Formula	Symmetry	Method	Result
rhombohedral PdCu	R-3m	MEAM (force field)	unit cell volume (hexagonal axes) 77.80 Å³; number of formula units Z 3
rhombohedral GeCr2VSe6	R3	DFT-PBEsol	unit cell volume (hexagonal axes) 596.6 Å³; number of formula units Z 3
tetragonal YNbGe	P4/nmm	HISS	unit cell volume (Z = 2) 126.3 Å³
orthorhombic HfNiPtPd	Pmmm	DFT-PBEsol	unit cell volume (Z = 1) 58.68 Å³
hexagonal NaPbLuF6	P-62c	PBE0	unit cell volume 234.9 Å³; number of atoms in the cell 18
tetragonal Cd2Zn3S4Se	I-4m2	PET-MAD-S 1.6 (machine-learned potential)	unit cell volume 446.5 Å³; number of formula units Z 2; volume per atom 22.32 Å³
tetragonal BaSe3	P-42_1m	r2SCAN+rVV10	unit cell volume 225.4 Å³; number of formula units Z 2
monoclinic Cd2Ge2PAs3	C2	DFT-PBEsol	unit cell volume 387.3 Å³; number of formula units Z 2
Na2Mn9O18	Pbam	r2SCAN+U	unit cell volume (58 atoms) 629.9 Å³
rhombohedral MgZn3Se4	R3m	PET-MAD-S 1.6 (machine-learned potential)	unit cell volume (hexagonal axes) 566.2 Å³; number of formula units Z 3
cubic PbVS3	Pm-3m	PET-OMAD-S (machine-learned potential)	unit cell volume 96.58 Å³; number of formula units Z 1; volume per atom 19.32 Å³
Sm2ScV3O12	I41/amd	DFT-r2SCAN	unit cell volume (72 atoms) 960.5 Å³
triclinic Ni2In2O7	P-1	DFT-r2SCAN	unit cell volume (Z = 2) 286.7 Å³; volume per atom 13.03 Å³
monoclinic Co3NiSi8	C2/m	DFT-PBEsol	unit cell volume 301.4 Å³; number of formula units Z 2
trigonal VS2	P-3m1	DFT (LDA)	unit cell volume 46.32 Å³; number of formula units Z 1
monoclinic SrCaC2H4O6Cl2	Cm	DFT-PBEsol	unit cell volume (32 atoms) 392.8 Å³
monoclinic C14H8S2	P2_1/c	r2SCAN+D4	unit cell volume 521.7 Å³; number of formula units Z 2; volume per atom 10.87 Å³
Zn3Cd2HgS6	P1	PET-OMat-S (machine-learned potential)	unit cell volume 277.3 Å³; number of formula units Z 1
cubic Sc3SnN	Pm-3m	PET-OMat-S (machine-learned potential)	unit cell volume 88.96 Å³; number of atoms in the cell 5; volume per atom 17.79 Å³
orthorhombic Zn3S2Se	Immm	DFT (LDA)	unit cell volume (Z = 2) 193.2 Å³; volume per atom 16.10 Å³
cubic TiBiO3	Pm-3m	DFT-PBEsol	unit cell volume 60.47 Å³; number of formula units Z 1
monoclinic Ni4GeSi3	Pm	SevenNet-0 (machine-learned potential)	unit cell volume 100.5 Å³; number of formula units Z 1
tetragonal ScNbO4	P-4m2	DFT (LDA)	unit cell volume (6 atoms) 60.79 Å³
rhombohedral La2SbAs	R-3m	DFT-r2SCAN	unit cell volume (hexagonal axes) 389.0 Å³; number of formula units Z 3; volume per atom 32.41 Å³